First-principles data

Q: What does r²SCAN give for Zn2VO3(PO4) in Cm?
A: The cv at 298 K is 0.595 J g⁻¹ K⁻¹.

Task: estimate the r²SCAN+U result for rhombohedral CaFe2Ti2(PO4)6 in R3.
Answer: cv at 298 K 0.702 J g⁻¹ K⁻¹

Q: What does r²SCAN+rVV10 give for tetragonal In2Se3 in I41md?
A: The cv at 298 K is 0.256 J g⁻¹ K⁻¹.

Q: What does r²SCAN give for hexagonal Pr4NS3Cl3 in P63mc?
A: The cv at 298 K is 0.323 J g⁻¹ K⁻¹.

Task: estimate the r²SCAN result for LiHo3Ge2O8F2 in C2/c.
Answer: cv at 298 K 0.379 J g⁻¹ K⁻¹

Task: estimate the r²SCAN result for tetragonal Ag2ZnSiO4 in I-4.
Answer: cv at 298 K 0.410 J g⁻¹ K⁻¹

Task: estimate the r²SCAN result for monoclinic Dy2W3O12 in C2/c.
Answer: cv at 298 K 0.293 J g⁻¹ K⁻¹

Q: What does r²SCAN+rVV10 give for orthorhombic Tl2GeO3 in Cmc21?
A: The cv at 298 K is 0.234 J g⁻¹ K⁻¹.

Q: What does r²SCAN+rVV10 give for KBaPS4 in Pnma?
A: The cv at 298 K is 0.461 J g⁻¹ K⁻¹.

Q: What does r²SCAN+rVV10 give for tetragonal NaPb2AcSe4 in I4/mmm?
A: The cv at 298 K is 0.199 J g⁻¹ K⁻¹.

Task: estimate the r²SCAN result for KBe2(BO3)F2 in R-3c.
Answer: cv at 298 K 0.902 J g⁻¹ K⁻¹

Q: What does r²SCAN give for BaB2S4 in Cc?
A: The cv at 298 K is 0.467 J g⁻¹ K⁻¹.

Q: What does r²SCAN+rVV10 give for monoclinic SnSe in P21/m?
A: The cv at 298 K is 0.246 J g⁻¹ K⁻¹.

Task: estimate the r²SCAN+U result for orthorhombic Li2NiO2.
Answer: cv at 298 K 0.847 J g⁻¹ K⁻¹

Q: What does r²SCAN+rVV10 give for tetragonal SrLa2Te4 in I-42d?
A: The cv at 298 K is 0.195 J g⁻¹ K⁻¹.

Q: What does r²SCAN+rVV10 give for BaAu2SnSeS3 in P1?
A: The cv at 298 K is 0.227 J g⁻¹ K⁻¹.

Task: estimate the r²SCAN result for tetragonal YAgCr2O8 in I-4m2.
Answer: cv at 298 K 0.520 J g⁻¹ K⁻¹

Q: What does r²SCAN give for cubic IrPTe in P213?
A: The cv at 298 K is 0.191 J g⁻¹ K⁻¹.

Q: What does r²SCAN+rVV10 give for monoclinic ordered BaSe0.25S0.75 in P2/m?
A: The cv at 298 K is 0.266 J g⁻¹ K⁻¹.

Task: estimate the r²SCAN result for wurtzite-derived Zn3MoN4.
Answer: cv at 298 K 0.431 J g⁻¹ K⁻¹

Task: estimate the r²SCAN+rVV10 result for orthorhombic CsHoZnTe3 in Cmcm.
Answer: cv at 298 K 0.196 J g⁻¹ K⁻¹

Q: What does r²SCAN+rVV10 give for tetragonal Ag2ScInSe4 in I-4?
A: The cv at 298 K is 0.276 J g⁻¹ K⁻¹.

Task: estimate the r²SCAN result for orthorhombic Dy3GaO6 in Cmc21.
Answer: cv at 298 K 0.302 J g⁻¹ K⁻¹

Q: What does r²SCAN+rVV10 give for triclinic NbS2F2 in P-1?
A: The cv at 298 K is 0.530 J g⁻¹ K⁻¹.